Simulation summary

## RhZnF6 (#148)
PET-OMat-S (machine-learned potential) results
cell volume (hexagonal axes, Z = 3): 314.4 Å³

## NbNi2 (P63/mmc)
PBEsol results
cell volume: 150.1 Å³
number of formula units Z: 4

## TaCo (P21/m)
r2SCAN results
cell volume: 56.30 Å³
number of formula units Z: 2

## Cu3AsSe4 (#215)
r2SCAN results
cell volume: 171.6 Å³
number of formula units Z: 1

## ordered Cd0.5Zn0.5Te (#156)
PBEsol results
cell volume: 124.0 Å³
number of atoms in the cell: 4

## Be6S5O (P31m)
HSE06 results
cell volume (Z = 1): 153.7 Å³

## thenardite-type silver sulfate
r2SCANh results
cell volume: 764.4 Å³
number of atoms in the cell: 56
volume per atom: 13.65 Å³

## sulvanite-type copper tantalum telluride
PET-OMat-S (machine-learned potential) results
cell volume: 216.4 Å³
number of atoms in the cell: 8
volume per atom: 27.05 Å³

## V2MgSe4 (#26)
r2SCAN+rVV10 results
cell volume (Z = 2): 283.8 Å³

## MnGaGe (Fmmm)
MACE-MPA-0 (machine-learned potential) results
cell volume: 359.4 Å³
number of atoms in the cell: 24
volume per atom: 14.98 Å³

## SrPdAg4 (F-43m)
MACE-MPA-0 (machine-learned potential) results
cell volume (24 atoms): 507.2 Å³

## Rh6SrB4 (#191)
r2SCAN results
cell volume (11 atoms): 154.8 Å³

## MoVF6 (#148)
r2SCAN+rVV10 results
cell volume (hexagonal axes): 301.7 Å³
number of atoms in the cell: 24

## ordered CdS0.5Se0.5 (#156)
vdW-DF-C09 results
cell volume (16 atoms): 431.7 Å³
volume per atom: 26.98 Å³

## Co3Ru3Ta2 (#47)
PBE results
cell volume (Z = 1): 107.7 Å³

## Ac2ThO5 (R-3m)
r2SCAN results
cell volume (hexagonal axes, Z = 3): 406.3 Å³
volume per atom: 16.93 Å³

## M-yttrium tantalate
SevenNet-l3i5+D3(BJ) (machine-learned potential) results
cell volume: 297.4 Å³
number of atoms in the cell: 24
volume per atom: 12.39 Å³

## ordered AlP0.75As0.25 (#115)
PBEsol results
cell volume: 168.9 Å³
number of atoms in the cell: 8

## MoSnTe4 (#8)
r2SCAN+rVV10 results
cell volume (Z = 2): 341.9 Å³
volume per atom: 28.50 Å³

## Al3PAs2 (#156)
GFN1-xTB (tight binding) results
cell volume (Z = 1): 129.1 Å³
volume per atom: 21.51 Å³

## HfTi3Si3Ge (Pm)
PBEsol results
cell volume (8 atoms): 122.9 Å³
volume per atom: 15.37 Å³

## SnInLa4Si4 (#83)
PBE results
cell volume (Z = 1): 255.7 Å³

## CsBaN3O6 (R3)
HSE06 results
cell volume (hexagonal axes, Z = 3): 657.2 Å³
volume per atom: 19.92 Å³

## Ga2ZnMgBa (#119)
r2SCAN results
cell volume: 237.0 Å³
number of atoms in the cell: 10
volume per atom: 23.70 Å³